wurtzite AlSb (space group P63mc) was studied in HSE06+D3, where its volume of the conventional unit cell equals 112.6 Å³ and its number of formula units Z equals 2.
Within optPBE-vdW, AuLaGe (space group P$\bar{6}$m2) is found to have a volume of the unit cell (Z = 1) of 73.68 Å³ and a volume per atom of 24.56 Å³.
Within r²SCAN, monoclinic Ho2CoGe2 (space group C2/m) is found to have a volume of the unit cell (20 atoms) of 386.8 Å³ and a volume per atom of 19.34 Å³.
Within r²SCAN, Sn$_2$GaZn (space group P4/mmm) is found to have a unit cell volume (4 atoms) of 88.08 Å³ and a volume per atom of 22.02 Å³.
Within HSE12s, In$_2$Cu$_2$PtPdZr$_2$ (space group P$\bar{4}$m2) is found to have a volume of the unit cell (8 atoms) of 137.7 Å³.
Within LDA, PtAu8 (space group I4/mmm) is found to have a cell volume of 298.2 Å³ and a number of atoms in the cell of 18.
Within HSE12+SOC, WScCa$_2$O$_6$ (space group C2/m) is found to have a unit-cell volume (Z = 2) of 241.2 Å³ and a volume per atom of 12.06 Å³.
Within rev-vdW-DF2, IF$_5$ (space group Cmc2$_1$) is found to have a cell volume V (24 atoms) of 399.8 Å³ and a volume per atom of 16.66 Å³.
ZnIrBa$_2$O$_6$ (space group Fm$\bar{3}$m) was studied in PET-OMat-S (machine-learned potential) (remark: not the ground state), where its unit-cell volume equals 551.6 Å³, its number of atoms in the cell equals 40 and its volume per atom equals 13.79 Å³.
Within GGA-PBEsol, Mg3PdCu8 (space group P-4m2) is found to have a cell volume (Z = 1) of 161.8 Å³.
BaSrRu2O6 (space group Imm2) was studied in MACE-MPA-0 (machine-learned potential), where its unit cell volume equals 260.2 Å³, its number of atoms in the cell equals 20 and its volume per atom equals 13.01 Å³.
ZrMnAu$_2$Se$_4$ (space group Fmm2) was studied in GGA-PBEsol, where its unit-cell volume (Z = 4) equals 809.2 Å³ and its volume per atom equals 25.29 Å³.
Within PET-OMAD-S (machine-learned potential), Ir$_2$ZrTiY (space group I$\bar{4}$m2) is found to have a unit cell volume of 201.6 Å³ and a number of formula units Z of 2.
Co$_2$Sb$_2$O$_7$ pyrochlore was studied in PBE+U, where its cell volume V (88 atoms) equals 1050 Å³.
Within r²SCAN, Rh$_6$NiMg$_4$As$_6$ (space group Im$\bar{3}$m) is found to have a unit-cell volume (34 atoms) of 525.0 Å³.
Within r2SCAN+U, SrMnO2I (space group Cmcm) is found to have a conventional cell volume (20 atoms) of 431.2 Å³ and a volume per atom of 21.56 Å³.